Fm-3m SrCl2(111) on R-3m TlBiS2(0001) / r2SCAN+rVV10 / W_sep 0.156 J m-2 / closest atomic contact across the interface 3.49 Å / dipole-induced potential shift at the interface 0.204 eV
Ga1 In1 O4 Zn1 (P2/m), pair made of a substitutional W impurity at the In site and a substitutional Sn impurity at the Ga site, alloy with ordered site occupancy / DFT (r2SCAN) (remark: Sn_Ga–W_In(+2) can rearrange into a lower defect) / E_bind for (Sn_Ga–W_In) (q = +2) from Sn_Ga (q = +1) + W_In (q = +1) (positive = bound) -0.23 eV
Cs1 Cu2 Na1 Ni4 Sn6 Zr5 (P3m1) / r2SCAN+rVV10 / magnetic moment 0.0 μB/atom
Al1 H1 O4 Si1 (P2_1/c), absolute temperature 300 K / DFT (r2SCAN) / phononic part of the thermal conductivity 16 W m-1 K-1 / isotopically pure lattice thermal conductivity 16 W m-1 K-1 / polycrystalline lattice thermal conductivity (100 nm grain size) 11 W m-1 K-1 / phonon thermal diffusivity D_ph 5.6 mm²/s / isochoric heat capacity per unit volume 2.89 MJ/(m³ K) / heat-capacity-weighted anharmonic linewidth (% of frequency) 0.88
C10H12BrNO3S (P2_1) / r2SCAN+rVV10 / distance between the nearest carbon and hydrogen atoms 1.08 Å / smallest carbon–carbon separation d_min 1.39 Å / distance between the nearest carbon and oxygen atoms 1.42 Å / distance between the nearest oxygen and sulfur atoms 1.44 Å / distance between the nearest carbon and nitrogen atoms 1.47 Å / distance between the nearest carbon and bromine atoms 1.90 Å
Pt3 Ti1 Zn2 (P-3m1) / DFT (r2SCAN) / Ti 3d projected DOS at the Fermi level (states/eV per Ti atom) 1.06 / Pt 5d projected DOS at the Fermi level (states/eV per Pt atom) 0.39 / Zn 3d projected DOS at the Fermi level (states/eV per Zn atom) 0.008
Zr2Si (I4/mcm), -0.8% biaxial strain in the (001) plane / DFT (r2SCAN) / cell length a 6.575 Å / unit cell dimension c 5.324 Å / density 6.075 g/cm3 / ⟨d_NN⟩ 2.763 Å / shortest center-to-vertex distance in the Si coordination polyhedron 2.662 Å / maximum distance from Si to its first-shell neighbors 2.814 Å; vs measured: unstrained Zr2Si (CuAl2 type (C16), I4/mcm): a = 6.612, c = 5.294 Å (X-ray diffraction); unstrained Zr2Si (tetragonal, I4/mcm): density = 5.99 g/cm³ (theoretical density)
LiEuH3 (Pm-3m) / DFT (r2SCAN) / CIELAB lightness L* 48 / color coordinate a* 2 / b* (CIELAB color) 6 / C* value in CIELAB color space 7
PtSnSe4 (P2/m) / hybrid DFT (HSE06) / computed E_g (direct) 1.20 eV / computed E_g^SOC 0.87 eV / computed direct band gap with SOC 1.17 eV
ordered Ge0.5Sn0.5S0.5Te0.5 (R3m) / hybrid DFT (HSE06) / computed lowest direct bandgap 0.707 eV
Mg6 S8 Zr1 (Fm-3m), absolute temperature 600 K / DFT (r2SCAN) / cutoff frequency for 50% of the phonon heat transport 66 cm^-1 / cutoff frequency for 90% of the phonon heat transport 238 cm^-1
VPt2 (Cmcm) / hybrid DFT (HSE06) / electronic DOS in a window of about ±0.2 eV centered on the Fermi energy 0.406 states/eV per atom
CaY8 (I4/mmm) / DFT-PBEsol / lowest Γ-point phonon frequency excluding acoustic modes (imaginary reported as negative) 96.01 cm^-1
Ag2 Pd1 Y3 (P4/mmm) / DFT (r2SCAN) / electronic DOS in a window of about ±0.2 eV centered on the Fermi energy 0.673 states/eV per atom
Ba6 S1 Se3 Te2 (C2/m) / DFT (r2SCAN) / average volume per atom 38 Å^3/atom
La2 Ni2 Si1 (Immm) / r2SCAN+rVV10 / computed bandgap 0.0 eV